First-principles data

| Compound | Space group | Method | Result |
|---|---|---|---|
| FeMn3Nb4 | Pmmm, no. 47 | r²SCAN | cell volume V (Z = 1) 114.2 Å³ |
| Cu3RuLa2 | R-3m, no. 166 | SCAN | cell volume V (hexagonal axes) 322.5 Å³; number of atoms in the cell 18 |
| Rb4GeP4S12 | C2/c, no. 15 | vdW-DF-cx | cell volume V 2261 Å³; number of atoms in the cell 84 |
| FeNi | Cm, no. 8 | PET-OMat-S (machine-learned potential) | cell volume V 179.9 Å³; number of formula units Z 8 |
| Ru3Ge | I-4, no. 82 | r²SCAN | cell volume V (Z = 8) 449.3 Å³; volume per atom 14.04 Å³ |
| Zr4PrLa3O14 | R-3m, no. 166 | r²SCAN | cell volume V (hexagonal axes, Z = 3) 945.1 Å³ |
| AuGeAs | C2, no. 5 | r²SCAN | cell volume V (12 atoms) 261.2 Å³ |
| Ag2InAu | P4/mmm, no. 123 | PBEsol | cell volume V 72.31 Å³; number of atoms in the cell 4 |
| Pt2TiMg | P4/mmm, no. 123 | r²SCAN | cell volume V (Z = 1) 61.84 Å³; volume per atom 15.46 Å³ |
| B4NPAs2 | P-4m2 | AM05 | cell volume V 87.96 Å³; number of atoms in the cell 8 |
| CoCrV2O8 | C2/m | PBE+U | cell volume V 593.8 Å³; number of atoms in the cell 48 |
| KNaAgI3 | Pmm2 | PBEsol | cell volume V 228.1 Å³; number of formula units Z 1 |
| Nb2Ta2Zr | C2/m, no. 12 | PET-OMAD-S (machine-learned potential) | cell volume V (Z = 2) 183.0 Å³ |
| CrNbSe5 | P21/m, no. 11 | r2SCAN+rVV10 | cell volume V 303.1 Å³; number of atoms in the cell 14 |
| AuAgTa6 | P4/mmm, no. 123 | r²SCAN | cell volume V (16 atoms) 285.2 Å³; volume per atom 17.83 Å³ |
| HfGeO4 | Cmmm | PBE+U | cell volume V 136.0 Å³; number of formula units Z 2 |